Computed values

At the r²SCAN level, KLi₆BiO₆ in R3̄m shows a mean vibrational wavenumber of the K sublattice of 114 1/cm, a mean vibrational wavenumber of the Li sublattice of 458 1/cm, a mean vibrational wavenumber of the Bi sublattice of 156 1/cm and a mean vibrational wavenumber of the O sublattice of 392 1/cm.
According to r2SCAN+rVV10, TiSe₅ in Cmcm has a first moment of the normalized phonon density of states of 160 1/cm, a Debye temperature from the mean lattice vibrational frequency of 307 K, a widest gap in the phonon density of states of 15 1/cm, a zero-point energy of 29.8 meV per atom and a heat capacity per unit mass at constant volume and 298 K of 0.318 kJ/(kg K).
According to r²SCAN, Y₂CoIn₈ in P4/mmm has a mean vibrational wavenumber of the Y sublattice of 136 1/cm, a mean vibrational wavenumber of the Co sublattice of 165 1/cm and a mean vibrational wavenumber of the In sublattice of 102 1/cm.